First-principles data

## CuS₂Sc (space group Pnma)
r2SCAN+rVV10 results
total magnetic moment: 0.00 μB per formula unit

## CoCu₁₀Ru (space group Cm)
DFT-LDA results
remark: another spin order may be lower
total magnetic moment: 1.79 μB per formula unit

## MoO₉TiW (space group P4mm)
HSE06 hybrid DFT results
remark: another spin order may be lower
total magnetic moment: 2.00 μB per formula unit

## Fe₃Y (space group R3̄m)
r2SCAN meta-GGA results
total magnetic moment: 6.15 μB per formula unit

## Al₂Co₂PbSi (space group Imma)
PBEsol+SOC results
remark: another spin order may be lower
total magnetic moment: 0.99 μB per formula unit

## ZrTi3O8 (space group Pca21)
r2SCAN meta-GGA results
total magnetic moment: 0.00 μB per formula unit

## Mn₈N (space group Fm3̄m)
GGA-PBEsol results
remark: doubtful
total magnetic moment: 0.31 μB per formula unit

## Na3AgMo2O8 (space group R-3m)
r2SCAN meta-GGA results
total magnetic moment: 0.00 μB per formula unit

## half-Heusler BiHoNi
r2SCANh results
remark: 4f moments left out
total magnetic moment: 0.00 μB per formula unit

## Li₂O₃Pd (space group C2/m)
r2SCAN meta-GGA results
total magnetic moment: 0.00 μB per formula unit

## Co₂Ni₄Pt₃ (space group C2/m)
GGA-PBEsol results
total magnetic moment: 7.22 μB per formula unit

## La2PuN4 (space group Pbam)
r2SCAN meta-GGA results
total magnetic moment: 0.00 μB per formula unit

## B₆Pm (space group Pm3̄m)
r2SCAN meta-GGA results
remark: 4f moments left out
total magnetic moment: 0.00 μB per formula unit

## BiScO4 (space group P2/c)
GGA-PBEsol results
total magnetic moment: 0.00 μB per formula unit

## FeCo2Sb (space group I4/mmm)
HSE06 hybrid DFT results
remark: doubtful: it relaxed to a cell whose proportions differ from the given one's by over 8%; another spin order may be lower
total magnetic moment: 6.75 μB per formula unit

## AgTe₄Tl₄Y (space group P2₁/m)
r2SCAN+rVV10 results
total magnetic moment: 0.00 μB per formula unit

## BaCaPt2 (space group Pmmn)
r2SCAN meta-GGA results
total magnetic moment: 0.00 μB per formula unit

## BiBrCdSe₂ (space group Pnma)
HSE06+D3 results
total magnetic moment: 0.00 μB per formula unit

## BeCsS₄V (space group I4̄)
r2SCAN+rVV10 results
total magnetic moment: 0.00 μB per formula unit

## Co₂Ge₄OsTe₂ (space group P2₁/c)
r2SCAN meta-GGA results
total magnetic moment: 0.00 μB per formula unit

## NbPd₃ (space group P6₃/mmc)
r2SCAN meta-GGA results
total magnetic moment: 0.00 μB per formula unit

## LiYMgWO6 (space group P21)
PBE0 results
total magnetic moment: 0.00 μB per formula unit

## CdFHO (space group P3̄m1)
HSE06+D3 results
total magnetic moment: 0.00 μB per formula unit

## H₄MgNiSr (space group P2₁3)
r2SCAN+rVV10 results
total magnetic moment: 0.00 μB per formula unit